## KZnAs in P63/mmc
r²SCAN+rVV10 results
shear modulus: 28 GPa
Young modulus: 67 GPa